rhombohedral SrLa₂Ag₂Al₇ (space group R3̄m) | r2SCAN | field gradient Vzz (Sr): 3.63 ×10²¹ V/m² | field gradient's asymmetry (Sr): 0.00 | quadrupole coupling size (Sr): 26.8 MHz | highest NQR line (Sr): 4.46 MHz | field gradient Vzz (La): -0.79 ×10²¹ V/m² | field gradient's asymmetry (La): 0.00
K3Sm2SbTe6 (space group C2/m) | r2SCAN+rVV10 | field gradient Vzz (Sb): -3.26 ×10²¹ V/m² | field gradient's asymmetry (Sb): 0.01 | quadrupole coupling size (Sb): 42.8 MHz | highest NQR line (Sb): 12.8 MHz
Bi6CrO12 (space group R-3) | r2SCAN | field gradient Vzz (Bi): -24.6 ×10²¹ V/m² | field gradient's asymmetry (Bi): 0.73 | quadrupole coupling size (Bi): 251 MHz | highest NQR line (Bi): 40.0 MHz | field gradient Vzz (Cr): 0.46 ×10²¹ V/m² | field gradient's asymmetry (Cr): 0.00
triclinic Ag₃Zr₂F₁₄ (space group P1̄) | r2SCAN | field gradient Vzz (Zr): -4.21 ×10²¹ V/m² | field gradient's asymmetry (Zr): 0.78 | quadrupole coupling size (Zr): 17.9 MHz | highest NQR line (Zr): 4.91 MHz
MnCoSi2 (space group P4/mmm) | r2SCAN | field gradient Vzz (Mn): -0.49 ×10²¹ V/m² | field gradient's asymmetry (Mn): 0.00 | quadrupole coupling size (Mn): 3.94 MHz | highest NQR line (Mn): 1.18 MHz | field gradient Vzz (Co): 2.18 ×10²¹ V/m² | field gradient's asymmetry (Co): 0.00
monoclinic RbO₃ (space group P2₁) | r2SCAN | field gradient Vzz (Rb): -1.63 ×10²¹ V/m² | field gradient's asymmetry (Rb): 0.63 | quadrupole coupling size (Rb): 5.25 MHz | highest NQR line (Rb): 2.79 MHz
hexagonal Y₃Hf₃Rh₉Si₂ (space group P6̄2m) | r2SCAN | field gradient Vzz (Si): -1.26 ×10²¹ V/m² | field gradient's asymmetry (Si): 0.00
In2VBr5 (space group Fmm2) | r2SCAN+U+rVV10 | field gradient Vzz (In): -1.07 ×10²¹ V/m² | field gradient's asymmetry (In): 0.60 | quadrupole coupling size (In): 20.0 MHz | highest NQR line (In): 3.23 MHz | field gradient Vzz (V): -10.1 ×10²¹ V/m² | field gradient's asymmetry (V): 0.67
rhombohedral NbNi₄Al₃ (space group R3̄m) | r2SCAN | field gradient Vzz (Nb): -4.45 ×10²¹ V/m² | field gradient's asymmetry (Nb): 0.00 | quadrupole coupling size (Nb): 34.4 MHz | highest NQR line (Nb): 5.74 MHz
monoclinic Ca₂RhCu (space group P2₁/m) | r2SCAN | field gradient Vzz (Rh): 4.13 ×10²¹ V/m² | field gradient's asymmetry (Rh): 0.20 | field gradient Vzz (Cu): -3.95 ×10²¹ V/m² | field gradient's asymmetry (Cu): 0.65 | quadrupole coupling size (Cu): 21.0 MHz | highest NQR line (Cu): 11.2 MHz
monoclinic CsCd(SCN)₃ (space group P2₁/c) | r2SCAN | field gradient Vzz (Cs): 2.88 ×10²¹ V/m² | field gradient's asymmetry (Cs): 0.65 | quadrupole coupling size (Cs): 0.239 MHz | highest NQR line (Cs): 0.049 MHz
rhombohedral Ba₃V(BO₃)₃ (space group R3̄) | r2SCAN+U | field gradient Vzz (Ba): -11.0 ×10²¹ V/m² | field gradient's asymmetry (Ba): 0.41 | quadrupole coupling size (Ba): 62.5 MHz | highest NQR line (Ba): 32.1 MHz | field gradient Vzz (B): 2.69 ×10²¹ V/m² | field gradient's asymmetry (B): 0.14
tetragonal NbPd₉Bi₂ (space group P4/mmm) | r2SCAN | field gradient Vzz (Nb): 1.17 ×10²¹ V/m² | field gradient's asymmetry (Nb): 0.00 | quadrupole coupling size (Nb): 9.02 MHz | highest NQR line (Nb): 1.50 MHz | field gradient Vzz (Bi): -2.40 ×10²¹ V/m² | field gradient's asymmetry (Bi): 0.00
orthorhombic Cu₃Zn₂ (space group Fdd2) | r2SCAN | field gradient Vzz (Zn): 1.30 ×10²¹ V/m² | field gradient's asymmetry (Zn): 0.92 | quadrupole coupling size (Zn): 3.85 MHz | highest NQR line (Zn): 1.03 MHz
tetragonal Sr₂PdPt₃As₄ (space group P4̄m2) | r2SCAN | field gradient Vzz (Sr): 0.39 ×10²¹ V/m² | field gradient's asymmetry (Sr): 0.74 | quadrupole coupling size (Sr): 2.88 MHz | highest NQR line (Sr): 0.459 MHz
MgZr8 (space group I4/mmm) | r2SCAN | field gradient Vzz (Mg): 0.10 ×10²¹ V/m² | field gradient's asymmetry (Mg): 0.00 | quadrupole coupling size (Mg): 0.468 MHz | highest NQR line (Mg): 0.140 MHz